DFT results

r²SCAN+rVV10 predicts that CaC2S2O6F6 (R-3, #148) has a net moment of 0.00 μB per formula unit.
DFT (r2SCAN) predicts that Hf3FeIr2 (P4/mmm, #123) (remark: doubtful; another spin order may be lower) has a net magnetic moment of 1.70 μB per formula unit.
r²SCAN+rVV10 predicts that RbCeO2F (P4/mmm, #123) has a net moment of 0.00 μB/formula unit.
r²SCAN+rVV10 predicts that CaNdBi (I4/mmm, #139) (remark: 4f moments left out; the magnetic order is undecided) has a total spin moment of 0.43 μB/formula unit.
LAK gives BaPbV2Se6 (P-6m2, #187) (remark: another spin order may be lower) a magnetic moment of 2.01 μB/formula unit.
HSE06+D3 gives GeSbS (Pnna, #52) a total magnetic moment of 0.00 μB/formula unit.
hybrid DFT (HSE06) gives Ba3Ta2O7 (I4/mmm) a magnetic moment of 0.61 μB per formula unit.
DFT (r2SCAN) gives FeZn2 (I4/mmm, #139) a magnetic moment of 2.60 μB per formula unit.
r²SCAN+rVV10 gives Ga4Sb3As (P-43m, #215) a magnetic moment of 0.00 μB per formula unit.
DFT (r2SCAN) predicts that Fe2Pt2Ni7 (C2/m, #12) (remark: another spin order may be lower) has a magnetic moment of 11.69 μB per formula unit.
DFT (r2SCAN) predicts that MnFe2Ni (R-3m, #166) (remark: another spin order may be lower) has a total spin moment of 9.90 μB per formula unit.
WC predicts that CoFePtNi (P4mm, #99) (remark: another spin order may be lower) has a net magnetic moment of 5.80 μB per formula unit.
DFT (r2SCAN) gives Sr3LaScN4 (P-1, #2) a net moment of 0.00 μB per formula unit.
DFT (PBEsol) predicts that Mn3P (Cmcm, #63) (remark: other calculations of this phase find no net moment) has a total spin moment of 1.36 μB/formula unit.
DFT (r2SCAN) predicts that Hf2CSb (P63/mmc, #194) has a net magnetic moment per formula unit of 0.00 μB.
rev-vdW-DF2 predicts that HgI2 (Cmc21, #36) has a total magnetic moment per formula unit of 0.00 μB.
HSEsol gives Rb2SnI6 (Fm-3m, #225) a total spin moment of 0.00 μB per formula unit.
DFT (r2SCAN) predicts that Nb4CuSn2B (I4/mcm) has a net moment of 0.00 μB per formula unit.
rMS-RPBEl gives ThCr2Si2-type NpCo2Si2 (remark: doubtful; other calculations of this phase find no net moment) a net moment of 3.62 μB/formula unit.
rSCAN gives rhombohedral BiFeO3 (R3c, #161) a net magnetic moment of 0.00 μB per formula unit.
DFT (r2SCAN) gives Mg2AlB2 (P-6m2, #187) a net moment of 0.00 μB/formula unit.
DFT (r2SCAN) predicts that ZnBeSi2N4 (I-4, #82) has a total magnetic moment of 0.00 μB per formula unit.
hybrid DFT (HSE06) predicts that ZrNb2O6 (P42/mnm, #136) has a total spin moment of 0.00 μB/formula unit.
DFT (r2SCAN) gives WMoC (P31m, #157) a net moment of 0.00 μB/formula unit.
DFT (r2SCAN) predicts that TaNb2Ru3 (Pmma, #51) has a total magnetic moment per formula unit of 0.00 μB.
DFT (r2SCAN) gives Nb2V5Cu3 (Pmm2, #25) a magnetic moment of 0.03 μB/formula unit.
DFT (r2SCAN) predicts that Sc2Ta2N (P4/nmm) has a net moment of 0.00 μB/formula unit.
DFT (r2SCAN) predicts that Y5ZnSi2 (I4/mcm, #140) has a total magnetic moment per formula unit of 0.00 μB.
DFT (r2SCAN) gives K2Hf2P3F (R-3m, #166) a total magnetic moment of 0.00 μB per formula unit.
hybrid DFT (HSE06) predicts that RbNaIrF6 (P312, #149) (remark: another spin order may be lower) has a magnetic moment of 1.00 μB per formula unit.
DFT (PBEsol) gives GaTe (I4/mmm, #139) a magnetic moment of 0.00 μB per formula unit.
DFT (r2SCAN) predicts that BiWSbO6 (C2, #5) has a magnetic moment of 0.00 μB per formula unit.